Calculated properties

[r²SCAN with HSE06 band edges] half-Heusler PtScSb, O dopant on a Sb site (O_Sb), in the growth that favours it most: formation energy with Fermi level at valence band top (charge 0) = 5.06 eV, formation energy with Fermi level at valence band top (charge -1) = 5.08 eV, formation energy with Fermi level at valence band top (charge -2) = 5.49 eV, formation energy with Fermi level at valence band top (charge -3) = 6.13 eV